Computed values

1. YPd₂Sn (P2₁/m, No. 11): r2SCAN formation energy -0.89 eV/atom
2. non-crystalline Ge₀.₀₆Si₀.₀₈As₀.₃₉Se₀.₄₇: HSE06 (remark: a learned potential made the glass) calculated gap without tail states 2.192 eV